orthorhombic GeRhSm [Pnma]
functional: DFT-r2SCAN
germanium 4p occupation number per atom: 2.8
occupied Ge 4p band centre relative to E_F: -3.03 eV

monoclinic I2K [C2/m]
functional: r2SCAN+rVV10
potassium 3p occupation number per atom: 6.0
band center ε_3p − E_VBM of occupied K states: -12.78 eV
iodine 5p occupation number per atom: 5.4
band center ε_5p − E_VBM of occupied I states: -1.26 eV

orthorhombic AgCuScSe3 [Cmcm]
functional: r2SCAN+rVV10
silver 4d occupation number per atom: 9.8
occupied Ag 4d band centre relative to E_F: -3.44 eV
copper 3d occupation number per atom: 9.6
occupied Cu 3d band centre relative to E_F: -2.58 eV
scandium 3d occupation number per atom: 1.8
selenium 4p occupation number per atom: 4.7

triclinic HgK [P-1]
functional: DFT-r2SCAN
potassium 3p occupation number per atom: 6.0
occupied K 3p band centre relative to E_F: -15.75 eV
mercury 5d occupation number per atom: 10
occupied Hg 5d band centre relative to E_F: -7.58 eV

KCuCdS2 [P2/c]
functional: r2SCAN+rVV10
potassium 3p occupation number per atom: 6.0
band center ε_3p − E_VBM of occupied K states: -13.40 eV
copper 3d occupation number per atom: 9.7
band center ε_3d − E_VBM of occupied Cu states: -1.65 eV
cadmium 4d occupation number per atom: 10
band center ε_4d − E_VBM of occupied Cd states: -8.08 eV

monoclinic Hf4STe5 [C2/m]
functional: r2SCAN+rVV10
hafnium 5d occupation number per atom: 3.1
occupied Hf 5d band centre relative to E_F: -3.24 eV
tellurium 5s occupation number per atom: 1.7
occupied Te 5s band centre relative to E_F: -11.51 eV
tellurium 5p occupation number per atom: 4.4
occupied Te 5p band centre relative to E_F: -3.12 eV

tetragonal CaPt2Zr [P4/mmm]
functional: DFT-r2SCAN
zirconium 4d occupation number per atom: 3.0
occupied Zr 4d band centre relative to E_F: -3.42 eV
platinum 5d occupation number per atom: 9.1
occupied Pt 5d band centre relative to E_F: -3.55 eV

orthorhombic B5GeNi12 [Immm]
functional: DFT-r2SCAN
boron 2p occupation number per atom: 2.7
occupied B 2p band centre relative to E_F: -5.42 eV

tetragonal LaSc4 [I4/m]
functional: DFT-r2SCAN
lanthanum 5d occupation number per atom: 3.1
occupied La 5d band centre relative to E_F: -1.06 eV
lanthanum 4f occupation number per atom: 0.1
occupied La 4f band centre relative to E_F: -0.38 eV
scandium 3d occupation number per atom: 1.8
occupied Sc 3d band centre relative to E_F: -0.75 eV

cubic AlHfLiNi [F-43m]
functional: DFT-r2SCAN
hafnium 5d occupation number per atom: 3.3
band center ε_5d − E_VBM of occupied Hf states: -1.76 eV
nickel 3d occupation number per atom: 8.8
band center ε_3d − E_VBM of occupied Ni states: -1.96 eV
aluminum 3p occupation number per atom: 2.8
band center ε_3p − E_VBM of occupied Al states: -2.09 eV

Ag4Bi2O5 [Pnna]
functional: DFT-r2SCAN
silver 4d occupation number per atom: 9.7
band center ε_4d − E_VBM of occupied Ag states: -2.99 eV
bismuth 6s occupation number per atom: 1.6
band center ε_6s − E_VBM of occupied Bi states: -8.84 eV
bismuth 6p occupation number per atom: 1.5
band center ε_6p − E_VBM of occupied Bi states: -3.77 eV

monoclinic NbSb2 [C2/m]
functional: DFT-r2SCAN
niobium 4d occupation number per atom: 4.5
occupied Nb 4d band centre relative to E_F: -2.21 eV
antimony 5s occupation number per atom: 1.6
occupied Sb 5s band centre relative to E_F: -9.48 eV
antimony 5p occupation number per atom: 3.3
occupied Sb 5p band centre relative to E_F: -3.15 eV